Computed values

Crystal & Functional & H2O adsorption energy ΔE_ads in the molecular state from r2SCAN [eV] \\
\hline
(010) CrB-type ScSi surface & r²SCAN & -0.81 \\